With r2SCAN, we obtain for CdZnSeTe in R3m a unit cell volume (hexagonal axes, 12 atoms) of 344.8 Å³ and a volume per atom of 28.74 Å³.
With r²SCAN+U, we obtain for TiBa$_2$Si$_2$O$_8$ in P4bm a volume of the conventional unit cell (26 atoms) of 381.7 Å³.
Calculations on Ru$_4$VSc$_3$ in P4/mmm with HSE12 yield a unit cell volume of 122.5 Å³ and a number of formula units Z of 1.
Calculations on CuAu in Pm$\bar{3}$m with r²SCAN+rVV10 yield a cell volume V of 28.55 Å³ and a number of formula units Z of 1.